DFT results

Compound; Space group; Functional; Computed Eg [eV]
tetragonal Pb₂Cu₄CdZnSe₈; P-42m, tetragonal; HSE06; 0.0
CeUH2Br4; P-6m2; r2SCAN+rVV10; 0.2
rhombohedral U₃N₅; R-3m, rhombohedral; r2SCAN; 0.0
orthorhombic NiCu₅Ge₂; Pbam, orthorhombic; r2SCAN; 0.0
TiTcO4; I41md; HSE06; 1.7
orthorhombic La₁₆MnO₁₆Se₃S₈; Fmm2, orthorhombic; HSE06; 2.2
monoclinic HgZnSTe; Cm, monoclinic; CAM-B3LYP; 3.0
cubic CoPt₃; Pm-3m, cubic; WC; 0.0